- B4AsN3 (space group P-43m): PBEsol+D3(BJ) conventional cell volume (8 atoms) 60.45 Å³, volume per atom 7.557 Å³
- Ag<sub>2</sub>Co<sub>2</sub>SnS<sub>5</sub> (space group C2, #5): r2SCAN unit cell volume (Z = 2) 428.2 Å³
- stishovite (silica): BKS (force field) conventional cell volume (Z = 2) 45.75 Å³
- Ge3N4 (space group I-43d): TM cell volume V (Z = 4) 314.9 Å³, volume per atom 11.25 Å³
- CdSe (space group Pmmn): LDA unit cell volume 362.0 Å³, number of formula units Z 6
- LiAg<sub>3</sub>I<sub>4</sub> (space group P-43m, #215): GFN1-xTB (tight binding) unit-cell volume (8 atoms) 275.8 Å³
- BaSn<sub>3</sub>Pd (space group I4mm, #107): r2SCAN unit cell volume 272.9 Å³, number of formula units Z 2, volume per atom 27.29 Å³
- elpasolite cesium sodium lanthanum chloride: PBE cell volume (Z = 4) 1388 Å³
- BiAu<sub>17</sub>Al<sub>18</sub>S<sub>36</sub> (space group Amm2, #38): B3LYP conventional cell volume 2951 Å³, number of formula units Z 2
- ZnRh<sub>2</sub>O<sub>5</sub> (space group Cc, #9): r2SCAN unit cell volume 329.3 Å³, number of atoms in the cell 32
- MnIn<sub>4</sub> (space group Im-3m, #229): PBEsol conventional cell volume (Z = 2) 228.1 Å³, volume per atom 22.81 Å³
- C4N5S3 (space group P-1): r2SCAN+D3(BJ) unit cell volume 324.4 Å³, number of atoms in the cell 24
- MgCu<sub>2</sub>I<sub>4</sub> (space group I-42m, #121): GFN1-xTB (tight binding) cell volume V (Z = 2) 462.0 Å³
- PbCdSe<sub>2</sub> (space group P3m1, #156): r2SCAN volume of the unit cell 402.4 Å³, number of formula units Z 3
- yttrium niobate (YNbO<sub>4</sub>) (space group P-4m2, #115): SevenNet-0 (machine-learned potential) cell volume V 69.98 Å³, number of formula units Z 1, volume per atom 11.66 Å³
- KAlBr6 (space group P1): r2SCAN+rVV10 volume of the unit cell (8 atoms) 268.3 Å³
- Sr2SnTe3 (space group C2/c): r2SCAN unit cell volume 880.4 Å³, number of formula units Z 4, volume per atom 36.68 Å³
- RbBi<sub>2</sub>F<sub>7</sub> (space group C2, #5): r2SCAN+rVV10 conventional cell volume 330.4 Å³, number of atoms in the cell 20
- GaTe (space group F-43m): rev-vdW-DF2 cell volume (8 atoms) 284.3 Å³
- Rb<sub>3</sub>La<sub>2</sub>AuO<sub>4</sub> (space group R-3m, #166): r2SCAN unit cell volume (hexagonal axes) 665.7 Å³, number of atoms in the cell 30
- YPdAlO4 (space group I4mm): PBE unit cell volume (Z = 2) 179.0 Å³
- Heusler Pd2TiSn (space group Fm-3m): r2SCAN volume of the conventional unit cell 264.3 Å³, number of atoms in the cell 16
- ordered Ta<sub>0.625</sub>Nb<sub>0.375</sub> (space group P4/mmm, #123): r2SCAN unit cell volume 144.3 Å³, number of atoms in the cell 8
- LuSc6AlN8 (space group Pmm2): MACE-MPA-0 (machine-learned potential) volume of the conventional unit cell (Z = 1) 182.5 Å³
- RbCsAg<sub>3</sub>AuP<sub>2</sub> (space group Cm, #8): PBEsol conventional cell volume 500.5 Å³, number of atoms in the cell 16, volume per atom 31.28 Å³
- Sc<sub>3</sub>Zr (space group P2<sub>1</sub>/m, #11): PBEsol volume of the unit cell 185.9 Å³, number of formula units Z 2, volume per atom 23.23 Å³
- BaZnS<sub>2</sub> (space group P3m1, #156): r2SCAN+rVV10 unit cell volume (4 atoms) 105.5 Å³
- Ag<sub>2</sub>PbPuCl<sub>8</sub> (space group P-1, #2): r2SCAN+U unit cell volume (Z = 1) 341.3 Å³
- CaLaPd2As2 (space group P-3m1): r2SCAN+SOC unit cell volume 131.2 Å³, number of formula units Z 1
- B<sub>2</sub>NP (space group P-6m2, #187): rev-vdW-DF2 unit cell volume (Z = 1) 49.13 Å³
- HfVS4 (space group C2/m): r2SCAN+rVV10 unit cell volume 241.3 Å³, number of atoms in the cell 12
- Hf<sub>5</sub>Ge<sub>3</sub> (space group I4/mcm, #140): r2SCAN cell volume 606.4 Å³, number of atoms in the cell 32